Computed values

Pt / linear response in r²SCAN / electron-phonon coupling λ 0.61; vs lab value: electron–phonon coupling constant 0.6 (empirical, from tunnelling, Tc and specific heat)
rhombohedral MoVTi3C5 [R3m] / linear response in PBEsol / electron-phonon coupling λ 0.54
trigonal Nb2ZrC3 [P-3m1] / linear response in r²SCAN / electron-phonon coupling λ 0.71
orthorhombic Sc3Ge2S [Immm] / linear response in r²SCAN / electron-phonon coupling λ 0.33